When the 193Ir Mössbauer parameters of NiRh14Ir (Amm2) is calculated with r2SCAN, the isomeric shift of iridium referred to Ir metal is 0.77 mm/s.
When selenium dioxide (P42/mbc) is calculated with HSE06, the computed VBM–CBM gap is 5.18 eV.
When CsNi(CN)2Br (I4/mmm) is calculated with r2SCAN, the valence-band hole effective mass within the ab plane is 9.8 mₑ and the c-axis hole effective mass is 0.58 mₑ.
We ran HSE06 on MgBeNF (R-3m) and found that its computed VBM–CBM gap is 5.34 eV.
We ran r2SCAN on Y7Pd8AuBi8 (F-43m) and found that its ρ is 9.33 g cm⁻³, its ΔE vs. competing phases is 66 meV/atom, its cohesive energy is 4.35 eV/atom and its DOS at the Fermi level is 0.28 per eV per atom.
When the wurtzite-type AlN(11−20)/Cu3Au(111) interface is calculated with r²SCAN+rVV10 with HSE06 band edges, the φBn is 3.09 eV.
We ran r²SCAN+U on ErCu3Fe4O12 (Im-3) and found that its ⟨q_Bader⟩(Er) is 2.24 e, its ⟨q_Bader⟩(Cu) is 1.27 e, its ⟨q_Bader⟩(Fe) is 1.93 e and its ⟨q_Bader⟩(O) is -1.15 e.
When RaPb2Se3 (Immm) is calculated with r²SCAN+rVV10 shifted to the HSE06 gap, the index of refraction along a at a wavelength of 589 nm is 3.71, the refractive index at 589 nm for light polarized along b is 4.73 and the c-axis refractive index at 589 nm is 3.68.